First-principles data

According to r2SCAN, BaCrS3 (Pnma) has an E above hull of 86 meV atom⁻¹, a crystal binding energy relative to isolated atoms of 4.33 eV/atom, a DOS at EF of 0.29 per eV per atom, an unenhanced Sommerfeld coefficient γ of 3.45 mJ/(mol K²) and a density of 4.29 g/cc.
According to r2SCAN, Fe2TaSi (Cmcm) has an E above hull of 84 meV atom⁻¹, a crystal binding energy relative to isolated atoms of 5.80 eV/atom, a DOS at EF of 0.63 per eV per atom, an unenhanced Sommerfeld coefficient γ of 5.96 mJ/(mol K²), a density of 10.18 g/cc and a formation enthalpy with spin-orbit coupling of -0.315 eV/atom.
According to r2SCAN, WMnP2 (P6_3/mmc) has an E above hull of 0.0 meV atom⁻¹, a crystal binding energy relative to isolated atoms of 5.01 eV/atom, a DOS at EF of 0.43 per eV per atom, an unenhanced Sommerfeld coefficient γ of 4.04 mJ/(mol K²), a density of 8.94 g/cc and a formation enthalpy with spin-orbit coupling of -0.498 eV/atom.
At the r2SCAN level, YZr5 (P-62m) shows an E above hull of 48 meV atom⁻¹, a crystal binding energy relative to isolated atoms of 5.38 eV/atom, a DOS at EF of 0.69 per eV per atom, an unenhanced Sommerfeld coefficient γ of 9.78 mJ/(mol K²) and a density of 6.11 g/cc.
According to r2SCAN, Sc2Fe2Co15 (R-3m) has an E above hull of 40 meV atom⁻¹, a crystal binding energy relative to isolated atoms of 4.74 eV/atom, a DOS at EF of 0.68 per eV per atom, an unenhanced Sommerfeld coefficient γ of 30.4 mJ/(mol K²) and a density of 7.78 g/cc.
According to r²SCAN+rVV10, Rb2KPa3S8 (R3m) has an E above hull of 103 meV atom⁻¹, a crystal binding energy relative to isolated atoms of 5.15 eV/atom, a DOS at EF of 0.22 per eV per atom, an unenhanced Sommerfeld coefficient γ of 7.3 mJ/(mol K²), a density of 4.22 g/cc and a formation enthalpy with spin-orbit coupling of -1.744 eV/atom.
At the r2SCAN level, MgZn4Ga4 (I4/mmm) shows an E above hull of 98 meV atom⁻¹, a crystal binding energy relative to isolated atoms of 2.07 eV/atom, a DOS at EF of 0.31 per eV per atom, an unenhanced Sommerfeld coefficient γ of 6.66 mJ/(mol K²) and a density of 6.40 g/cc.
According to r2SCAN, Ti4IrZn (P4/mmm) has an E above hull of 19 meV atom⁻¹, a crystal binding energy relative to isolated atoms of 5.03 eV/atom, a DOS at EF of 0.62 per eV per atom, an unenhanced Sommerfeld coefficient γ of 8.82 mJ/(mol K²), a density of 7.92 g/cc and a formation enthalpy with spin-orbit coupling of -0.477 eV/atom.
At the r2SCAN level, RhPt5Zn4 (P4/mmm) shows an E above hull of 20 meV atom⁻¹, a crystal binding energy relative to isolated atoms of 4.47 eV/atom, a DOS at EF of 0.36 per eV per atom, an unenhanced Sommerfeld coefficient γ of 8.6 mJ/(mol K²), a density of 15.58 g/cc and a formation enthalpy with spin-orbit coupling of -0.470 eV/atom.
According to r2SCAN, ScCoGa3 (Pm-3m) has an E above hull of 19 meV atom⁻¹, a crystal binding energy relative to isolated atoms of 3.93 eV/atom, a DOS at EF of 0.37 per eV per atom, an unenhanced Sommerfeld coefficient γ of 4.40 mJ/(mol K²) and a density of 6.91 g/cc.
At the r2SCAN level, Ca6Ag3Zn (P2_1/m) shows an E above hull of 72 meV atom⁻¹, a crystal binding energy relative to isolated atoms of 2.44 eV/atom, a DOS at EF of 0.67 per eV per atom, an unenhanced Sommerfeld coefficient γ of 15.7 mJ/(mol K²) and a density of 3.43 g/cc.
According to r2SCAN, Ca3Y5Se8 (R-3m) has an E above hull of 17 meV atom⁻¹, a crystal binding energy relative to isolated atoms of 5.06 eV/atom, a DOS at EF of 0.33 per eV per atom, an unenhanced Sommerfeld coefficient γ of 12.3 mJ/(mol K²) and a density of 5.07 g/cc.
According to r²SCAN+rVV10, TlPdSe (C2/m) has an E above hull of 37 meV atom⁻¹, a crystal binding energy relative to isolated atoms of 3.54 eV/atom, a DOS at EF of 0.12 per eV per atom, an unenhanced Sommerfeld coefficient γ of 0.84 mJ/(mol K²), a density of 8.99 g/cc and a formation enthalpy with spin-orbit coupling of -0.349 eV/atom.
According to r2SCAN, Ti5Mn4Pd (P4/mmm) has an E above hull of 0.0 meV atom⁻¹, a crystal binding energy relative to isolated atoms of 4.29 eV/atom, a DOS at EF of 0.48 per eV per atom, an unenhanced Sommerfeld coefficient γ of 11.2 mJ/(mol K²) and a density of 6.77 g/cc.
According to r2SCAN, NiIn3 (Cmcm) has an E above hull of 70 meV atom⁻¹, a crystal binding energy relative to isolated atoms of 3.05 eV/atom, a DOS at EF of 0.31 per eV per atom, an unenhanced Sommerfeld coefficient γ of 2.96 mJ/(mol K²) and a density of 8.36 g/cc.
According to r2SCAN, CuAg14Au (Amm2) has an E above hull of 28 meV atom⁻¹, a crystal binding energy relative to isolated atoms of 2.96 eV/atom, a DOS at EF of 0.23 per eV per atom, an unenhanced Sommerfeld coefficient γ of 8.6 mJ/(mol K²), a density of 10.83 g/cc and a formation enthalpy with spin-orbit coupling of 0.011 eV/atom.
At the r2SCAN level, SrSc2Mg9 (R-3m) shows an E above hull of 43 meV atom⁻¹, a crystal binding energy relative to isolated atoms of 2.11 eV/atom, a DOS at EF of 0.74 per eV per atom, an unenhanced Sommerfeld coefficient γ of 20.9 mJ/(mol K²) and a density of 2.16 g/cc.
At the r2SCAN level, HfTi2Mo (Immm) shows an E above hull of 19 meV atom⁻¹, a crystal binding energy relative to isolated atoms of 5.39 eV/atom, a DOS at EF of 1.00 per eV per atom, an unenhanced Sommerfeld coefficient γ of 9.44 mJ/(mol K²), a density of 8.57 g/cc and a formation enthalpy with spin-orbit coupling of -0.056 eV/atom.
According to r2SCAN, La2Ni3GaSi4 (P-4m2) has an E above hull of 9 meV atom⁻¹, a crystal binding energy relative to isolated atoms of 5.08 eV/atom, a DOS at EF of 0.38 per eV per atom, an unenhanced Sommerfeld coefficient γ of 9.0 mJ/(mol K²) and a density of 6.37 g/cc.
According to r2SCAN, Ni3Ir2B2 (C2/m) has an E above hull of 59 meV atom⁻¹, a crystal binding energy relative to isolated atoms of 5.97 eV/atom, a DOS at EF of 0.78 per eV per atom, an unenhanced Sommerfeld coefficient γ of 12.81 mJ/(mol K²), a density of 13.59 g/cc and a formation enthalpy with spin-orbit coupling of -0.169 eV/atom.
According to r2SCAN, Tb4RhCd (F-43m) has an E above hull of 0.0 meV atom⁻¹, a DOS at EF of 0.70 per eV per atom, an unenhanced Sommerfeld coefficient γ of 9.90 mJ/(mol K²) and a density of 9.03 g/cc.
According to r2SCAN, BaV2P2 (I4/mmm) has an E above hull of 25 meV atom⁻¹, a crystal binding energy relative to isolated atoms of 4.65 eV/atom, a DOS at EF of 0.10 per eV per atom, an unenhanced Sommerfeld coefficient γ of 1.15 mJ/(mol K²) and a density of 4.95 g/cc.
At the r2SCAN level, Fe3W4N8 (C2/m) shows an E above hull of 34 meV atom⁻¹, a crystal binding energy relative to isolated atoms of 6.00 eV/atom, a DOS at EF of 0.27 per eV per atom, an unenhanced Sommerfeld coefficient γ of 9.6 mJ/(mol K²), a density of 10.99 g/cc and a formation enthalpy with spin-orbit coupling of -0.370 eV/atom.
At the r2SCAN level, m-Ni4B3 shows an E above hull of 0.0 meV atom⁻¹, a crystal binding energy relative to isolated atoms of 5.59 eV/atom, a DOS at EF of 0.39 per eV per atom, an unenhanced Sommerfeld coefficient γ of 6.44 mJ/(mol K²) and a density of 7.60 g/cc. In the lab, it shows a density of 7.43 g/cm³ (monoclinic, theoretical density from lattice).